Simulation summary

YScP (space group I4/mmm, No. 139) by r2SCAN meta-GGA => Vzz at the P nucleus 0.57 ×10²¹ V/m², asymmetry parameter η of the P EFG tensor 0.00